Computed values

| crystal | space group | method | remark | magnetic moment [μB/formula unit] |
|---|---|---|---|---|
| RuCo3Ni2 | P3m1 | optB88-vdW | another spin order may be lower | 5.60 |
| ZrSi | Fm-3m | r2SCAN+rVV10 | - | 0.00 |
| Tb6HgSe4 | C2/m | r2SCAN+rVV10 | 4f moments left out | 0.00 |
| Ag8BeV7F48 | C2/m | DFT-r2SCAN | the magnetic order is undecided | 3.00 |
| cubic PbVO3 | Pm-3m | DFT-PBEsol | - | 0.36 |
| Ba2H2O | Ibam | HSEsol | - | 0.00 |
| Ag2HgGeTe3Se | Cm | r2SCAN+rVV10 | - | 0.00 |
| Y3InN2 | P63/mmc | r2SCAN+rVV10 | - | 0.00 |
| Mg3Ir | P63/mmc | BEEF-vdW | - | 0.00 |
| NbFeNiIn | Imm2 | DFT-r2SCAN | another spin order may be lower | 2.03 |
| Hf3Ga2B4 | P-6m2 | DFT-r2SCAN | - | 0.00 |
| Sr2Ag(PO4)2 | C2/m | DFT-r2SCAN | - | 0.00 |
| Ba7Ca(O2)8 | I-42m | DFT-r2SCAN | - | 0.00 |
| Lu3BiMo2O12 | P-1 | r2SCAN+U | - | 0.00 |
| MnIr2Sn | Fm-3m | PBEsol+SOC | another spin order may be lower | 4.75 |
| tetragonal barium tin tetrafluoride | - | r2SCAN+rVV10 | - | 0.00 |
| Fe3Ni13 | P4/mmm | DFT-r2SCAN | - | 18.53 |
| Ba6Mn2N6O | R-3 | DFT-HSE06 | another spin order may be lower | 2.00 |
| KPdF3 | I4/mcm | DFT-HSE06 | - | 0.00 |
| Fe6SnGe | P-6m2 | DFT-r2SCAN | - | 15.74 |
| K2Mn2O3F2 | C2/m | PBE+U | another spin order may be lower | 8.00 |
| NaEuTi2O6 | R3 | DFT-r2SCAN | - | 6.0 |
| MgFeO2 | Pmma | r2SCAN+U | - | 0.00 |
| AgPt2Se3 | P-3m1 | DFT-r2SCAN | - | 0.00 |